First-principles data

CuPt₅Fe₄ in P4/mmm by DFT-r2SCAN => spectral reflectance R(λ) at 450 nm 60 %, spectral reflectance R(λ) at 550 nm 61 %, spectral reflectance R(λ) at 633 nm 59 %, spectral reflectance R(λ) at 650 nm 59 %
In₅AuCa₆ in Cmmm by DFT-r2SCAN => spectral reflectance R(λ) at 450 nm 54 %, spectral reflectance R(λ) at 550 nm 59 %, spectral reflectance R(λ) at 633 nm 63 %, spectral reflectance R(λ) at 650 nm 64 %
Ba3Cu6Ga5 in Immm by DFT-r2SCAN => spectral reflectance R(λ) at 450 nm 47 %, spectral reflectance R(λ) at 550 nm 56 %, spectral reflectance R(λ) at 633 nm 59 %, spectral reflectance R(λ) at 650 nm 60 %
Ga3Bi in Pm-3m by DFT-r2SCAN => spectral reflectance R(λ) at 450 nm 80 %, spectral reflectance R(λ) at 550 nm 78 %, spectral reflectance R(λ) at 633 nm 87 %, spectral reflectance R(λ) at 650 nm 88 %
Cu₃La₂Si in Fmmm by DFT-r2SCAN => spectral reflectance R(λ) at 450 nm 41 %, spectral reflectance R(λ) at 550 nm 55 %, spectral reflectance R(λ) at 633 nm 62 %, spectral reflectance R(λ) at 650 nm 62 %
Ba2Pd2Zn in Immm by DFT-r2SCAN => spectral reflectance R(λ) at 450 nm 39 %, spectral reflectance R(λ) at 550 nm 46 %, spectral reflectance R(λ) at 633 nm 46 %, spectral reflectance R(λ) at 650 nm 47 %
Au₇PdBa₂ in P4̄m2 by DFT-r2SCAN => spectral reflectance R(λ) at 450 nm 41 %, spectral reflectance R(λ) at 550 nm 46 %, spectral reflectance R(λ) at 633 nm 49 %, spectral reflectance R(λ) at 650 nm 50 %
RhLaSi in P4/nmm by DFT-r2SCAN => spectral reflectance R(λ) at 450 nm 46 %, spectral reflectance R(λ) at 550 nm 44 %, spectral reflectance R(λ) at 633 nm 46 %, spectral reflectance R(λ) at 650 nm 47 %